When Ir$_{5}$Hf$_{2}$Si$_{3}$ [No. 36] is calculated with r2SCAN meta-GGA, the nearest neighbours (Ir–Si) is 2.29 Å, the nearest neighbours (Hf–Si) is 2.65 Å and the nearest neighbours (Hf–Ir) is 2.75 Å.